smithsonite (CO3Zn) by r2SCAN+D3 => volume of the conventional unit cell (hexagonal axes, 30 atoms) 277.8 Å³
KSe8Ta6 (#147) by r2SCAN => volume of the conventional unit cell 309.4 Å³, number of atoms in the cell 15
TiTa3Nb4 (P4/mmm) by PET-OMat-S (machine-learned potential) => volume of the conventional unit cell (Z = 1) 145.0 Å³
AsAuPdSbSr (#129) by MS-B86bl => volume of the conventional unit cell (10 atoms) 228.0 Å³
As2KMg2Na (#99) by PET-OMAD-S (machine-learned potential) => volume of the conventional unit cell (6 atoms) 148.4 Å³, volume per atom 24.73 Å³
AlInPd2 (#123) by MACE-MPA-0 (machine-learned potential) => volume of the conventional unit cell 64.74 Å³, number of formula units Z 1, volume per atom 16.18 Å³
AsGa2InSb2 (#44) by r2SCAN => volume of the conventional unit cell 345.0 Å³, number of atoms in the cell 12
CrHO3Sr2 (#71) by HSE06 (remark: not the ground state) => volume of the conventional unit cell (Z = 2) 178.3 Å³
CoCu3Fe2 (#6) by PBEsol => volume of the conventional unit cell (6 atoms) 67.43 Å³
As2SSc3 (#12) by r2SCAN => volume of the conventional unit cell 235.1 Å³, number of formula units Z 2
Sc2Al (P63/mmc) by PBE => volume of the conventional unit cell (6 atoms) 128.1 Å³
CrN5Ti3Zr (#107) by PBEsol => volume of the conventional unit cell 195.3 Å³, number of atoms in the cell 20
KZnSb (P-6m2) by r2SCAN => volume of the conventional unit cell 94.50 Å³, number of formula units Z 1, volume per atom 31.50 Å³
A15 V3Ge (Pm-3n) by SevenNet-l3i5 (machine-learned potential) => volume of the conventional unit cell (8 atoms) 108.3 Å³
Hf2NiPtSi2 (#160) by LAK => volume of the conventional unit cell (hexagonal axes, Z = 3) 317.2 Å³
AlB2-type NbB2 (P6/mmm) by SCAN => volume of the conventional unit cell 27.94 Å³, number of atoms in the cell 3